According to r2SCAN+rVV10, PdCs2Sb2 (No. 63) has a S_vib at 50 K of 71.5 J/(mol K), a S_vib at 100 K of 137.5 J/(mol K), a S_vib at 200 K of 217.0 J/(mol K), a S_vib at 298 K of 265.5 J/(mol K), a S_vib at 600 K of 352.0 J/(mol K) and a S_vib at 1000 K of 415.5 J/(mol K).
At the DFT-r2SCAN level, Pt4TiHf2Sb4 (No. 121) shows a heat capacity Cv at 50 K of 96 J/(mol K), a heat capacity Cv at 100 K of 194 J/(mol K), a heat capacity Cv at 200 K of 249 J/(mol K), a heat capacity Cv at 298 K of 262 J/(mol K), a heat capacity Cv at 600 K of 272 J/(mol K) and a heat capacity Cv at 1000 K of 273 J/(mol K).
According to DFT-r2SCAN, Al2GaAg2 (No. 166) has a distance to the convex hull of 42 meV/atom, an atomization energy per atom of 3.15 eV/atom, a density of states at the Fermi energy of 0.25 per eV per atom, a bare Sommerfeld coefficient of 2.95 mJ/(mol K²) and a crystallographic density Dx of 6.78 g/cm³.
According to DFT-r2SCAN, Rh2Nb5Ta5 (No. 12) has a distance to the convex hull of 50 meV/atom, an atomization energy per atom of 7.10 eV/atom, a density of states at the Fermi energy of 0.61 per eV per atom, a bare Sommerfeld coefficient of 17.3 mJ/(mol K²), a crystallographic density Dx of 12.65 g/cm³ and a formation energy per atom including spin-orbit coupling of -0.201 eV/atom.
According to PBEsol+DMFT, NiPt2Ir3 (No. 2) has a coefficient of the T-linear term in the electronic heat capacity of 19.854 mJ/(mol K²).
At the r2SCAN+U level, Fe14O15 (No. 2) shows a heat capacity Cv at 50 K of 72 J/(mol K), a heat capacity Cv at 100 K of 249 J/(mol K), a heat capacity Cv at 200 K of 493 J/(mol K), a heat capacity Cv at 298 K of 600 J/(mol K), a heat capacity Cv at 600 K of 687 J/(mol K) and a heat capacity Cv at 1000 K of 710 J/(mol K).
At the DFT-r2SCAN level, AgCo3Sc4 (No. 123) shows a distance to the convex hull of 1 meV/atom, an atomization energy per atom of 4.46 eV/atom, a density of states at the Fermi energy of 0.39 per eV per atom, a bare Sommerfeld coefficient of 7.36 mJ/(mol K²) and a crystallographic density Dx of 5.78 g/cm³.
According to PBEsol+DMFT, TiTe (Pnma) has a coefficient of the T-linear term in the electronic heat capacity of 4.640 mJ/(mol K²).
According to r2SCAN+rVV10, Sn2AuTe (No. 166) has a distance to the convex hull of 46 meV/atom, an atomization energy per atom of 3.48 eV/atom, a density of states at the Fermi energy of 0.42 per eV per atom, a bare Sommerfeld coefficient of 3.96 mJ/(mol K²), a crystallographic density Dx of 8.92 g/cm³ and a formation energy per atom including spin-orbit coupling of -0.162 eV/atom.
According to r2SCAN+rVV10, harmonic, at constant volume, W4Se5S3 (No. 160) has a Cv (r2SCAN, harmonic, T = 298 K) of 268 J/(mol K).
At the DFT-r2SCAN level, Ni2FeTi (No. 123) shows a distance to the convex hull of 68 meV/atom, an atomization energy per atom of 4.96 eV/atom, a density of states at the Fermi energy of 0.39 per eV per atom, a bare Sommerfeld coefficient of 3.64 mJ/(mol K²) and a crystallographic density Dx of 7.80 g/cm³.
According to DFT-r2SCAN, AlFe5Y (No. 62) has a distance to the convex hull of 72 meV/atom, an atomization energy per atom of 4.50 eV/atom, a density of states at the Fermi energy of 0.52 per eV per atom, a bare Sommerfeld coefficient of 8.54 mJ/(mol K²) and a crystallographic density Dx of 6.39 g/cm³.
According to DFT-r2SCAN, AgScTe2 (No. 113) has a lowest zone-center optical phonon frequency (negative if imaginary) of 41.14 cm^-1, a direction-averaged CLTE at 300 K of 15.15 ppm/°C, a CTE perpendicular to c at 300 K of 29.69 ppm/°C, a CTE ∥ c at 300 K of -13.92 ppm/°C, a Gruneisen gamma at 300 K of 1.555 and a heat capacity Cp at 300 K of 99.04 J/(mol K).
According to DFT-r2SCAN, Zn3Ni4Si (No. 123) has a distance to the convex hull of 24 meV/atom, an atomization energy per atom of 3.79 eV/atom, a density of states at the Fermi energy of 0.36 per eV per atom, a bare Sommerfeld coefficient of 6.80 mJ/(mol K²) and a crystallographic density Dx of 8.34 g/cm³.
According to DFT-r2SCAN, Pd3BaH6 (No. 146) has a distance to the convex hull of 21 meV/atom, an atomization energy per atom of 3.14 eV/atom, a density of states at the Fermi energy of 0.20 per eV per atom, a bare Sommerfeld coefficient of 4.7 mJ/(mol K²) and a crystallographic density Dx of 6.38 g/cm³.
According to DFT-r2SCAN, Rh4Hf3Mg (No. 166) has a distance to the convex hull of 26 meV/atom, an atomization energy per atom of 6.22 eV/atom, a density of states at the Fermi energy of 0.75 per eV per atom, a bare Sommerfeld coefficient of 14.16 mJ/(mol K²), a crystallographic density Dx of 12.06 g/cm³ and a formation energy per atom including spin-orbit coupling of -0.906 eV/atom.
Measurements on PdTe2 (P-3m1) find a linear thermal expansion coefficient of 30 10⁻⁶/K (Cd(OH)2 (C6) type, along c, 293 to 557 K, high-temperature X-ray diffraction), a heat capacity of 18.31 cal/(mol K) (298 K) and a standard entropy of 126.6 J/(mol K) (hexagonal, 298 K). At the PET-OMAD-S (machine-learned potential) level, PdTe2 (No. 164) shows a direction-averaged CLTE at 300 K of 14.09 ppm/°C, a Gruneisen gamma at 300 K of 1.867, a heat capacity Cp at 300 K of 74.37 J/(mol K) and an entropy at 298.15 K of 125.88 J/(mol K).
According to PBEsol+DMFT, Zn4HfTi (No. 216) (same cell size and shape as TiNbZn4) has a coefficient of the T-linear term in the electronic heat capacity of 32.484 mJ/(mol K²).
At the DFT-r2SCAN level, Pt4PdTi (No. 65) shows a distance to the convex hull of 26 meV/atom, an atomization energy per atom of 5.88 eV/atom, a density of states at the Fermi energy of 0.69 per eV per atom, a bare Sommerfeld coefficient of 9.78 mJ/(mol K²), a crystallographic density Dx of 17.17 g/cm³ and a formation energy per atom including spin-orbit coupling of -0.612 eV/atom.
According to DFT-r2SCAN, AgPdYCa (No. 216) has a distance to the convex hull of 94 meV/atom, an atomization energy per atom of 3.81 eV/atom, a density of states at the Fermi energy of 0.61 per eV per atom, a bare Sommerfeld coefficient of 5.72 mJ/(mol K²) and a crystallographic density Dx of 6.31 g/cm³.
According to DFT-r2SCAN, VHfAs (No. 62) has a distance to the convex hull of 0.0 meV/atom, an atomization energy per atom of 5.52 eV/atom, a density of states at the Fermi energy of 0.37 per eV per atom, a bare Sommerfeld coefficient of 2.61 mJ/(mol K²), a crystallographic density Dx of 10.43 g/cm³ and a formation energy per atom including spin-orbit coupling of -0.886 eV/atom.
At the DFT-r2SCAN level, In2AuBa4 (No. 139) shows a distance to the convex hull of 62 meV/atom, an atomization energy per atom of 2.86 eV/atom, a density of states at the Fermi energy of 0.71 per eV per atom, a bare Sommerfeld coefficient of 11.76 mJ/(mol K²), a crystallographic density Dx of 5.74 g/cm³ and a formation energy per atom including spin-orbit coupling of -0.515 eV/atom.
At the DFT-r2SCAN level, Ni14MnV (No. 123) shows a distance to the convex hull of 32 meV/atom, an atomization energy per atom of 4.64 eV/atom, a density of states at the Fermi energy of 1.21 per eV per atom, a bare Sommerfeld coefficient of 45.4 mJ/(mol K²) and a crystallographic density Dx of 8.92 g/cm³.
At the DFT-r2SCAN level, Ga4Ru5Zr (No. 123) shows a distance to the convex hull of 73 meV/atom, an atomization energy per atom of 5.25 eV/atom, a density of states at the Fermi energy of 0.64 per eV per atom, a bare Sommerfeld coefficient of 15.0 mJ/(mol K²) and a crystallographic density Dx of 10.18 g/cm³.
At the DFT-r2SCAN level, Sc4Sb2PS (No. 10) shows a distance to the convex hull of 60 meV/atom, an atomization energy per atom of 4.93 eV/atom, a density of states at the Fermi energy of 0.31 per eV per atom, a bare Sommerfeld coefficient of 5.92 mJ/(mol K²), a crystallographic density Dx of 4.67 g/cm³ and a formation energy per atom including spin-orbit coupling of -1.484 eV/atom.
At the PBEsol+DMFT level, Cd4NbTa5 (No. 65) shows a coefficient of the T-linear term in the electronic heat capacity of 10.88 mJ/(mol K²).
At the DFT-r2SCAN level, Pt8NiLa3 (No. 8) shows a distance to the convex hull of 78 meV/atom, an atomization energy per atom of 6.07 eV/atom, a density of states at the Fermi energy of 0.60 per eV per atom, a bare Sommerfeld coefficient of 16.9 mJ/(mol K²), a crystallographic density Dx of 14.64 g/cm³ and a formation energy per atom including spin-orbit coupling of -0.886 eV/atom.
According to PBEsol+DMFT, Rh4MoTi5 (No. 123) has a coefficient of the T-linear term in the electronic heat capacity of 24.65 mJ/(mol K²).
According to DFT-r2SCAN, Pd9CoV2 (No. 123) has a distance to the convex hull of 23 meV/atom, an atomization energy per atom of 4.44 eV/atom, a density of states at the Fermi energy of 0.95 per eV per atom, a bare Sommerfeld coefficient of 26.9 mJ/(mol K²) and a crystallographic density Dx of 10.7 g/cm³.
At the a learned potential, harmonic, on a structure that the potential relaxed and DFT didn't level, LaTe (No. 225) (element: La, at: L) shows a first phononic band gap edge ratio from a machine-learned interatomic potential (upper/lower, 1 when there is no gap) of 1.24, a vibrational zero-point energy calculated with a machine learning force field of 18.9 meV/atom, a vibrational entropy at 298 K from a machine-learning potential of 91.8 J/(mol K), a lowest phonon at L (negative if imaginary) by a learned potential of 74 cm⁻¹, a lanthanum phonon band centre from a machine-learned interatomic potential of 92 cm^-1 and a one-dimensional root-mean-square displacement of lanthanum at 298 K (MLIP) of 0.118 angstrom.
At the DFT-r2SCAN level, Sc14HfZr (Amm2) shows a distance to the convex hull of 12 meV/atom, an atomization energy per atom of 4.27 eV/atom, a density of states at the Fermi energy of 0.86 per eV per atom, a bare Sommerfeld coefficient of 32.3 mJ/(mol K²), a crystallographic density Dx of 3.80 g/cm³ and a formation energy per atom including spin-orbit coupling of 0.008 eV/atom.
According to DFT-r2SCAN, PdV3N (No. 221) has a lowest zone-center optical phonon frequency (negative if imaginary) of 158.1 cm^-1, a direction-averaged CLTE at 300 K of 6.914 ppm/°C, a Gruneisen gamma at 300 K of 1.740, a heat capacity Cp at 300 K of 108.10 J/(mol K) and an entropy at 298.15 K of 130.70 J/(mol K).